Calculated properties

Within r2SCAN+rVV10, CsK2OI in P4/mmm is found to have a net moment per formula unit of 0.00 μB. LiAg3I4 in P-43m was studied in r2SCAN+rVV10, where its net moment per formula unit equals 0.00 μB. MnO in Cmc2_1 was studied in HSEsol (remark: doubtful: it relaxed to a cell whose proportions differ from the given one's by over 8%), where its net moment per formula unit equals 0.00 μB. Within PBEsol+SOC, Nd2InGa in P4/mmm (remark: another spin order may be lower) is found to have a net moment per formula unit of 7.30 μB. Within DFT-r2SCAN, CuZn2RhO4 in R-3m is found to have a net moment per formula unit of 0.00 μB. La2CoHfO6 in Fm-3m was studied in DFT-HSE06 (remark: not the ground state), where its net moment per formula unit equals 3.0 μB. Within DFT-PBE, MnZn in Pm-3m (remark: other calculations of this phase find no net moment) is found to have a net moment per formula unit of 2.93 μB. Within DFT-HSE06, thortveitite-type Mg2As2O7 in C2/m is found to have a net moment per formula unit of 0.00 μB. TbGeO3Cl in C2/m was studied in DFT-r2SCAN (remark: 4f moments left out), where its net moment per formula unit equals 0.00 μB. Na2BaHgTe2 in P-3m1 was studied in r2SCAN+rVV10, where its net moment per formula unit equals 0.00 μB. RbCaI3 in Cmcm was studied in DFT-r2SCAN, where its net moment per formula unit equals 0.00 μB. Ti5V2MnC8 in I4/mmm was studied in DFT-r2SCAN (remark: the magnetic order is undecided), where its net moment per formula unit equals 2.22 μB. ScBeB4 in Cmmm was studied in DFT-PBE, where its net moment per formula unit equals 0.00 μB. Within DFT-r2SCAN, Zr6N5 in R-3m is found to have a net moment per formula unit of 0.00 μB. Ca2LaGa3HfSi2O14 in C2 was studied in DFT-HSE06, where its net moment per formula unit equals 0.00 μB. Within DFT-r2SCAN, Hg2Sn3F14 in I4/m is found to have a net moment per formula unit of 0.00 μB. LaCo in P63/mmc was studied in WC (remark: doubtful; other calculations of this phase find no net moment), where its net moment per formula unit equals 0.53 μB. alpha'-Sr2SiO4 was studied in r2SCAN+rVV10, where its net moment per formula unit equals 0.00 μB. Ni2PtGa in I-4m2 was studied in DFT-r2SCAN (remark: the magnetic order is undecided), where its net moment per formula unit equals 1.0 μB. Within PBE+D3(BJ), CdI2-type VTe2 (remark: other calculations of this phase find no net moment) is found to have a net moment per formula unit of 0.74 μB. MgPH2Br in P222_1 was studied in DFT-r2SCAN, where its net moment per formula unit equals 0.00 μB. V5Ru6Ge in P2/m was studied in DFT-r2SCAN, where its net moment per formula unit equals 0.00 μB. FeZnPBr in Pm was studied in DFT-PBE, where its net moment per formula unit equals 0.00 μB. Within DFT-r2SCAN, MgMn2O4 in Fddd is found to have a net moment per formula unit of 0.00 μB. Within r2SCAN+rVV10, tolovkite (IrSbS) is found to have a net moment per formula unit of 0.00 μB. Within r2SCAN+rVV10, Rb2ThSe3 in C2/m is found to have a net moment per formula unit of 0.00 μB. TlCu2Se2 in I4/mmm was studied in r2SCAN+rVV10, where its net moment per formula unit equals 0.00 μB. Within DFT-r2SCAN, FeRu3 in I4/mmm (remark: not the ground state) is found to have a net moment per formula unit of 2.15 μB. Within DFT-PBEsol, LuMoFe in Imma (remark: another spin order may be lower) is found to have a net moment per formula unit of 0.85 μB. Mn2Ge3O8 in C2/m was studied in DFT-HSE06, where its net moment per formula unit equals 0.00 μB. Ca3ScAs3 in R3c was studied in DFT-r2SCAN, where its net moment per formula unit equals 0.00 μB. Within rev-vdW-DF2, β-PbO2 is found to have a net moment per formula unit of 0.00 μB.